First-principles data

formula & space group & case & functional & remark & result \\
\hline
a-Ge50Te23S27 & - & - & r2SCAN+rVV10 & a learned potential made the glass; its conductivities tend to be high & Cahill-Pohl minimum thermal conductivity at 300 K 0.38 W/(m K); Cahill-Pohl minimum thermal conductivity at high temperature 0.39 W/(m K); longitudinal speed of sound 2.95 km/s; transverse speed of sound 1.65 km/s \\
AuSn2 & Pnnm & +1.5% biaxial strain in the (010) plane & rev-vdW-DF2 & - & density of states within about 0.2 eV of the Fermi level 0.428 states/eV per atom; mean in-plane stress, positive in tension 0.841 GPa \\
Fe5CoGa2 & P-4m2, No. 115 & - & r²SCAN & - & volume 12.0 Å³/atom \\
CoSc7Cl12 & R-3, No. 148 & - & r2SCAN + spin-orbit coupling & The undoped crystal's own electrons and holes change the coefficient by 10 μV/K or more up to 10¹⁹ per cm³ at 300 K, up to 10²¹ at 600 K and up to 10²¹ at 900 K, and the second set's often at heavier doping and lower temperature too. Those values hang on the gap, and on giving electrons and holes the same relaxation time. r2SCAN usually makes a gap too narrow. HSE06 gives these bands a gap of 0.65 eV & undoped Seebeck coefficient with scattering by density of states (300 K) 388 μV/K; undoped Seebeck coefficient with scattering by density of states (600 K) 252 μV/K; undoped Seebeck coefficient with scattering by density of states (900 K) 208 μV/K \\